* rhodochrosite (manganese carbonate) [No. 167]: DFT (PBE) conventional cell volume (hexagonal axes, Z = 6) 315.2 Å³, volume per atom 10.51 Å³
* rubidium lithium yttrium bromide Rb<sub>2</sub>LiYBr<sub>6</sub> [#87]: r2SCAN meta-GGA unit-cell volume (20 atoms) 653.6 Å³, volume per atom 32.68 Å³
* Fe2Ge3 [P-4c2]: LAK volume of the unit cell (20 atoms) 302.2 Å³
* CsK<sub>3</sub>H<sub>3</sub>Br [#47]: r2SCAN meta-GGA unit cell volume 235.6 Å³, number of formula units Z 1
* Ni<sub>2</sub>In intermetallic [#227]: r²SCAN+rVV10 cell volume 321.6 Å³, number of atoms in the cell 24, volume per atom 13.40 Å³
* clinocervantite (SbO<sub>2</sub>): r2SCAN meta-GGA volume of the unit cell (24 atoms) 307.8 Å³
* manganese nickel germanide Mn<sub>5</sub>Ni<sub>8</sub>Ge<sub>3</sub> [#221]: r²SCAN+rVV10 unit cell volume (Z = 1) 192.3 Å³
* cesium palladium bromide Cs<sub>2</sub>PdBr<sub>4</sub> [#123]: r2SCAN meta-GGA volume of the unit cell 300.0 Å³, number of formula units Z 1
* SbBiTeSe<sub>2</sub> [#8]: SCAN+rVV10 unit cell volume 604.0 Å³, number of formula units Z 4, volume per atom 30.20 Å³
* Ba6MgZn [I4/mmm]: r2SCAN meta-GGA cell volume 832.2 Å³, number of formula units Z 2
* strontium silicide SrSi<sub>2</sub> [#213]: DFT (PBEsol) unit cell volume (Z = 4) 274.1 Å³, volume per atom 22.84 Å³
* CrNbCl<sub>2</sub>F<sub>4</sub> [#15]: r²SCAN+U cell volume V (32 atoms) 718.7 Å³
* WGeSi [I4mm]: PBE+rVV10L conventional cell volume (Z = 2) 86.80 Å³
* CuPt [P-6m2]: BLYP cell volume 30.00 Å³, number of atoms in the cell 2, volume per atom 15.00 Å³
* Ga6TeSe5 [Cm]: r²SCAN+D3(BJ) conventional cell volume 612.8 Å³, number of atoms in the cell 24
* MnCo<sub>4</sub>Ni<sub>4</sub> intermetallic [#139]: MACE-MPA-0 (machine-learned potential) unit cell volume 201.4 Å³, number of formula units Z 2